Computed values

D0a TaNi3(010)/half-Heusler ZrCoBi(110) interface by r2SCAN+rVV10 with HSE06 band edges (remark: this method failed a lab check: a barrier's change between two metals on one substrate) → n-SBH 0.669 eV, p-SBH 0.626 eV
SrY4Al5 in P4/mmm by r²SCAN → electric field gradient (EFG) Vzz at strontium nuclei -3.03 ×10²¹ V/m², EFG asymmetry parameter η at the Sr site 0.00, Sr quadrupolar coupling constant CQ (absolute value) 22.4 MHz, highest NQR transition frequency for Sr 3.73 MHz
Sr2Rh4InAs3 in P-4m2, neutral Rh vacancy (site 2 of 3), 30-atom cell by r²SCAN → DOS near EF (about ±0.4 eV) 0.572 states/eV per atom
Hf2SiGeO8 in Cmmm, no. 65 by r²SCAN → K0 256 GPa
Ba4S3Se in Pm-3m, no. 221 by HISS+SOC → calculated VBM–CBM gap 3.23 eV
Ca2Pt4Al3Ge in P-4m2, no. 115 by r²SCAN → 4p orbital population per Ge atom (occupied states) 3.0, Ge 4p-band center vs. EF (occupied states) -3.80 eV
CaLu2O4 in Fd-3m, no. 227, at 600 K by r²SCAN → median phonon mean free path for heat conduction 73 nm, median speed of heat-carrying phonons 2.6 km/s, thermal-conductivity-weighted median phonon lifetime 24 ps
Ta2WMoC4 in Pmm2, no. 25 by r2SCAN+rVV10 → DOS near EF (about ±0.2 eV) 0.490 states/eV per atom